Within PET-OMAD-S (machine-learned potential), Ga2AlBN4 (space group R3m, No. 160) is found to have a volume of the conventional unit cell (hexagonal axes) of 234.7 Å³, a number of atoms in the cell of 24 and a volume per atom of 9.779 Å³. AgCuCl2 (space group P3m1, No. 156) was studied in PET-OMat-S (machine-learned potential), where its volume of the conventional unit cell (4 atoms) equals 91.85 Å³. Within SevenNet-l3i5 (machine-learned potential), Cu2ZnGeTe4 (space group Fmm2, No. 42) is found to have a volume of the conventional unit cell (Z = 4) of 895.3 Å³ and a volume per atom of 27.98 Å³. ZrCl3 (space group P63/mcm) was studied in r2SCAN+rVV10, where its volume of the conventional unit cell (8 atoms) equals 209.7 Å³.